DFT results

| Compound | Space group | Case | Theory | Remark | Magnetic moment [μB per atom] |
|---|---|---|---|---|---|
| NbMnNiAl | F-43m | on the lattice of NbMnIrAl | r2SCAN+rVV10 | - | 0.7 |
| BaCaMnO4 | I4mm | on the lattice of BaSrMnO4 | MS-PBEl | - | 0.0 |
| Cs2BaPaSe4 | P2/m | - | r2SCAN+rVV10 | - | 0.0 |
| InGaAsP | I2_12_12_1 | - | r2SCAN meta-GGA | - | 0.0 |
| Ca3BiI3 | P2_1/m | - | r2SCAN+rVV10 | - | 0.0 |
| Li2BaSiSe4 | I-42m | - | r2SCAN meta-GGA | - | 0.0 |
| Pt3Se2 | Cmmm | - | r2SCAN+rVV10 | - | 0.0 |
| CoCu7 | Fm-3m | - | rVV10 | not the ground state | 0.1 |
| Ag2GaAlS4 | I-4 | - | r2SCAN meta-GGA | - | 0.0 |
| CaCo3C | Pm-3m | - | r2SCAN meta-GGA | - | 0.0 |
| K3FeTe2O9 | P-3m1 | - | r2SCAN+U | - | 0.0 |
| LaIr2Sb2 | P4/nmm | - | r2SCAN meta-GGA | - | 0.1 |
| Hf4Ti3 | P6_3/m | - | r2SCAN meta-GGA | - | 0.0 |
| W3Fe5 | P4/mmm | at 4.5 GPa | DFT-LDA | - | 1.0 |
| Na3Mn2TiSe6 | C2/m | - | r2SCAN meta-GGA | - | 0.8 |
| RbNa2Np2O7 | P-1 | - | r2SCAN+U | - | 0.0 |
| BaCeNi2As2 | P-3m1 | - | r2SCAN meta-GGA | - | 0.0 |
| Mn4Zn5Ga2 | P2/m | - | r2SCAN meta-GGA | - | 0.0 |
| Fe3N8 | R-3m | spins 120° order | WC | - | 0.0 |
| SrFeSb2O6 | R3 | on the lattice of CaFeSb2O6 | DFT (PBEsol) | - | 0.4 |
| Sc2Zr | C2/m | - | r2SCAN meta-GGA | - | 0.2 |
| Sc2Si2S7 | P2_1/c | - | r2SCAN meta-GGA | - | 0.0 |
| Ti4V2Co5Ir | Cm | - | DFT (PBEsol) | - | 0.6 |
| CuBe | P2_13 | - | r2SCAN meta-GGA | - | 0.0 |